First-principles data

compound & symmetry & theory & result \\
\hline
ZrNbMoIr & F-43m & r2SCAN & average QTAIM atomic volume of Zr 12.5 Å3; average QTAIM atomic volume of Nb 14.1 Å3; average QTAIM atomic volume of Mo 18.4 Å3; average QTAIM atomic volume of Ir 23.2 Å3 \\
Sr₂Cu₃Ge₅ (strontium copper germanide) & Ibam & r2SCAN & average QTAIM atomic volume of Sr 18.0 Å3; average QTAIM atomic volume of Cu 16.0 Å3; average QTAIM atomic volume of Ge 21.2 Å3 \\
intermetallic Ce₂Cu₅Zn₂ & R3̄m & r2SCAN & average QTAIM atomic volume of Ce 20.7 Å3; average QTAIM atomic volume of Cu 15.1 Å3; average QTAIM atomic volume of Zn 15.8 Å3 \\
AgSn₂Sb₂ (silver tin antimonide) & C2/m & r2SCAN+rVV10 & average QTAIM atomic volume of Ag 20.5 Å3; average QTAIM atomic volume of Sn 27.6 Å3; average QTAIM atomic volume of Sb 31.4 Å3 \\
Sr₄CaYCu₄Ga₂O₁₄ & C2 & r2SCAN & average QTAIM atomic volume of Sr 16.1 Å3; average QTAIM atomic volume of Ca 10.8 Å3; average QTAIM atomic volume of Y 11.8 Å3; average QTAIM atomic volume of Cu 9.6 Å3; average QTAIM atomic volume of Ga 9.7 Å3; average QTAIM atomic volume of O 13.4 Å3 \\
intermetallic BaAgIn & Pnma & r2SCAN & average QTAIM atomic volume of Ba 29.1 Å3; average QTAIM atomic volume of Ag 29.2 Å3; average QTAIM atomic volume of In 30.9 Å3 \\
ScTa₄S₈ (scandium tantalum sulfide) & P6₃/mmc & r2SCAN & average QTAIM atomic volume of Sc 10.3 Å3; average QTAIM atomic volume of Ta 13.2 Å3; average QTAIM atomic volume of S 23.3 Å3 \\
Li₂PtTeO₆ & Pnn2 & r2SCAN & average QTAIM atomic volume of Li 3.0 Å3; average QTAIM atomic volume of Pt 12.6 Å3; average QTAIM atomic volume of Te 8.9 Å3; average QTAIM atomic volume of O 12.8 Å3 \\
Y₂NiC₄ (yttrium nickel carbide) & Ibam & r2SCAN & average QTAIM atomic volume of Y 13.8 Å3; average QTAIM atomic volume of Ni 11.9 Å3; average QTAIM atomic volume of C 12.8 Å3 \\
C₁₅H₂₃NO₅ & P1 & r2SCAN+rVV10 & average QTAIM atomic volume of C 8.3 Å3; average QTAIM atomic volume of H 6.3 Å3; average QTAIM atomic volume of O 14.9 Å3; average QTAIM atomic volume of N 13.1 Å3 \\
Ca3AlSn2 & Pnma & r2SCAN & average QTAIM atomic volume of Ca 16.6 Å3; average QTAIM atomic volume of Al 24.2 Å3; average QTAIM atomic volume of Sn 52.1 Å3 \\
Y₄GaTe₂Se & P2/m & r2SCAN+rVV10 & average QTAIM atomic volume of Y 16.9 Å3; average QTAIM atomic volume of Ga 35.1 Å3; average QTAIM atomic volume of Te 40.2 Å3; average QTAIM atomic volume of Se 32.9 Å3 \\
K2CdNiCl6 & R-3m & r2SCAN+U+rVV10 & average QTAIM atomic volume of K 23.1 Å3; average QTAIM atomic volume of Cd 14.9 Å3; average QTAIM atomic volume of Ni 10.0 Å3; average QTAIM atomic volume of Cl 30.1 Å3 \\
Cs2KSn2Cl7 & I4/mmm & r2SCAN+rVV10 & average QTAIM atomic volume of Cs 40.7 Å3; average QTAIM atomic volume of K 26.6 Å3; average QTAIM atomic volume of Sn 20.6 Å3; average QTAIM atomic volume of Cl 36.2 Å3 \\
Ag6Zn5 & C2/m & r2SCAN & average QTAIM atomic volume of Ag 18.1 Å3; average QTAIM atomic volume of Zn 13.9 Å3 \\
KAg2AsO4 & I-42m & r2SCAN & average QTAIM atomic volume of K 17.9 Å3; average QTAIM atomic volume of Ag 19.8 Å3; average QTAIM atomic volume of As 7.8 Å3; average QTAIM atomic volume of O 14.2 Å3 \\
Cs₂GeOSeS & C2/m & r2SCAN+rVV10 & average QTAIM atomic volume of Cs 39.8 Å3; average QTAIM atomic volume of Ge 12.2 Å3; average QTAIM atomic volume of O 19.3 Å3; average QTAIM atomic volume of Se 43.3 Å3; average QTAIM atomic volume of S 37.2 Å3 \\
LiTbCu₂P₂ (lithium terbium copper phosphide) & P3̄m1 & r2SCAN & average QTAIM atomic volume of Li 3.1 Å3; average QTAIM atomic volume of Tb 16.1 Å3; average QTAIM atomic volume of Cu 13.6 Å3; average QTAIM atomic volume of P 21.8 Å3 \\
Sr2ScPd7P3 & I-4m2 & r2SCAN & average QTAIM atomic volume of Sr 16.8 Å3; average QTAIM atomic volume of Sc 10.2 Å3; average QTAIM atomic volume of Pd 19.2 Å3; average QTAIM atomic volume of P 17.9 Å3 \\
intermetallic La₃In₂ & P4/mbm & r2SCAN & average QTAIM atomic volume of La 31.0 Å3; average QTAIM atomic volume of In 39.2 Å3 \\
Ti₃Se₄ (titanium selenide) & C2/m & r2SCAN & average QTAIM atomic volume of Ti 10.6 Å3; average QTAIM atomic volume of Se 27.3 Å3 \\
RbLi(BH4)2 & Cmc21 & r2SCAN & average QTAIM atomic volume of Rb 27.4 Å3; average QTAIM atomic volume of Li 3.8 Å3; average QTAIM atomic volume of B 3.9 Å3; average QTAIM atomic volume of H 10.7 Å3 \\
Am(CO₃)F & P6̄2m & r2SCAN & average QTAIM atomic volume of Am 16.6 Å3; average QTAIM atomic volume of C 3.0 Å3; average QTAIM atomic volume of O 13.1 Å3; average QTAIM atomic volume of F 11.8 Å3 \\
intermetallic YIrGa₃ & Pm3̄m & r2SCAN & average QTAIM atomic volume of Y 14.6 Å3; average QTAIM atomic volume of Ir 22.5 Å3; average QTAIM atomic volume of Ga 16.6 Å3 \\
full-Heusler ScCo₂Ge & - & r2SCAN & average QTAIM atomic volume of Sc 9.4 Å3; average QTAIM atomic volume of Co 13.5 Å3; average QTAIM atomic volume of Ge 16.2 Å3 \\
Tl₄HgPu₃O₁₂ (thallium mercury plutonium oxide) & C2/m & r2SCAN+U & average QTAIM atomic volume of Tl 25.9 Å3; average QTAIM atomic volume of Hg 18.9 Å3; average QTAIM atomic volume of Pu 13.9 Å3; average QTAIM atomic volume of O 13.7 Å3 \\
Na₃Co(CO₃)₂Cl & Fd3̄ & r2SCAN+U & average QTAIM atomic volume of Na 8.8 Å3; average QTAIM atomic volume of Co 9.3 Å3; average QTAIM atomic volume of C 3.5 Å3; average QTAIM atomic volume of O 14.3 Å3; average QTAIM atomic volume of Cl 37.1 Å3 \\
intermetallic Ca₂Pd₂Au₁₅ & R3̄m & r2SCAN & average QTAIM atomic volume of Ca 14.6 Å3; average QTAIM atomic volume of Pd 18.2 Å3; average QTAIM atomic volume of Au 20.0 Å3 \\
intermetallic SrMgAgGa₂ & Imm2 & r2SCAN & average QTAIM atomic volume of Sr 20.1 Å3; average QTAIM atomic volume of Mg 7.6 Å3; average QTAIM atomic volume of Ag 30.7 Å3; average QTAIM atomic volume of Ga 27.0 Å3 \\
Y₂ScCu₄Ge₄ (yttrium scandium copper germanide) & Immm & r2SCAN & average QTAIM atomic volume of Y 14.7 Å3; average QTAIM atomic volume of Sc 12.1 Å3; average QTAIM atomic volume of Cu 14.3 Å3; average QTAIM atomic volume of Ge 21.8 Å3 \\
CrVO4-type TiPO4 & Cmcm & r2SCAN+U & average QTAIM atomic volume of Ti 8.4 Å3; average QTAIM atomic volume of P 2.8 Å3; average QTAIM atomic volume of O 14.1 Å3 \\
AgMg2AlSe4 & I-42m & r2SCAN+rVV10 & average QTAIM atomic volume of Ag 24.0 Å3; average QTAIM atomic volume of Mg 6.8 Å3; average QTAIM atomic volume of Al 6.2 Å3; average QTAIM atomic volume of Se 39.4 Å3 \\